RbBi(SeO4)2 in R-3
functional: r2SCAN shifted to the HSE06 gap + spin-orbit coupling
refractive index in the long-wavelength limit: 1.83
electronic contribution to the dielectric constant: 3.36
real part of the complex refractive index at 589 nm: 1.88
Δn (long-wavelength limit): 0.025
birefringence at 589 nm: 0.028
reciprocal dispersive power: 25

Ba2SrZr2O7 in #139
functional: r2SCAN shifted to the HSE06 gap
refractive index in the long-wavelength limit: 1.98
electronic contribution to the dielectric constant: 3.91
real part of the complex refractive index at 589 nm: 2.01
Δn (long-wavelength limit): 0.029
birefringence at 589 nm: 0.032
reciprocal dispersive power: 37

Sr2CaAlO4F in Fmmm
functional: r2SCAN shifted to the HSE06 gap
refractive index in the long-wavelength limit: 1.75
electronic contribution to the dielectric constant: 3.07
real part of the complex refractive index at 589 nm: 1.77
Δn (long-wavelength limit): 0.008
birefringence at 589 nm: 0.009
reciprocal dispersive power: 55

GeAs2O7 in P-1
functional: r2SCAN shifted to the HSE06 gap
refractive index in the long-wavelength limit: 1.74
electronic contribution to the dielectric constant: 3.03
real part of the complex refractive index at 589 nm: 1.76
Δn (long-wavelength limit): 0.029
birefringence at 589 nm: 0.031
reciprocal dispersive power: 48

Rb2NpSbTe4 in #10
functional: r2SCAN+rVV10 shifted to the HSE06 gap
refractive index in the long-wavelength limit: 2.87
electronic contribution to the dielectric constant: 8.22
real part of the complex refractive index at 589 nm: 3.49
Δn (long-wavelength limit): 0.333
birefringence at 589 nm: 0.696
optical absorption edge at 1 μm⁻¹ (direct transitions only): 2.01 eV

Li6TlNbO6 in R-3m
functional: r2SCAN shifted to the HSE06 gap
refractive index in the long-wavelength limit: 2.10
electronic contribution to the dielectric constant: 4.40
real part of the complex refractive index at 589 nm: 2.17
Δn (long-wavelength limit): 0.063
birefringence at 589 nm: 0.074
reciprocal dispersive power: 22

AuInSnS3 in #63
functional: r2SCAN shifted to the HSE06 gap
refractive index in the long-wavelength limit: 3.16
electronic contribution to the dielectric constant: 9.98
real part of the complex refractive index at 589 nm: 3.99
Δn (long-wavelength limit): 0.183
birefringence at 589 nm: 0.166
optical absorption edge at 1 μm⁻¹ (direct transitions only): 1.44 eV

Sr6ScGa(BO3)6 in #148
functional: r2SCAN shifted to the HSE06 gap
refractive index in the long-wavelength limit: 1.72
electronic contribution to the dielectric constant: 2.95
real part of the complex refractive index at 589 nm: 1.73
Δn (long-wavelength limit): 0.010
birefringence at 589 nm: 0.010
reciprocal dispersive power: 67

FrCl5 in #12
functional: r2SCAN+rVV10 shifted to the HSE06 gap
refractive index in the long-wavelength limit: 2.02
electronic contribution to the dielectric constant: 4.09
real part of the complex refractive index at 589 nm: 2.15
Δn (long-wavelength limit): 0.761
birefringence at 589 nm: 0.975
reciprocal dispersive power: 9.5

RbLiSr2Br6 in #146
functional: r2SCAN+rVV10 shifted to the HSE06 gap
refractive index in the long-wavelength limit: 1.70
electronic contribution to the dielectric constant: 2.87
real part of the complex refractive index at 589 nm: 1.72
Δn (long-wavelength limit): 0.007
birefringence at 589 nm: 0.008
reciprocal dispersive power: 36

CuAu-ordered CuInS2
functional: r2SCAN shifted to the HSE06 gap
refractive index in the long-wavelength limit: 2.72
electronic contribution to the dielectric constant: 7.42
real part of the complex refractive index at 589 nm: 2.79
Δn (long-wavelength limit): 0.130
birefringence at 589 nm: 0.138
optical absorption edge at 1 μm⁻¹ (direct transitions only): 1.14 eV
expt.: CuInS2 (I-42d): electronic permittivity = 6.3 (298 K, from refractive index squared), size of the birefringence = 0.0082 (ne < no); CuInS2 (chalcopyrite, I-42d): refractive index = 2.6

U2O3Br4 in #12
functional: r2SCAN+rVV10 shifted to the HSE06 gap
refractive index in the long-wavelength limit: 1.96
electronic contribution to the dielectric constant: 3.83
real part of the complex refractive index at 589 nm: 2.03
Δn (long-wavelength limit): 0.167
birefringence at 589 nm: 0.212
reciprocal dispersive power: 17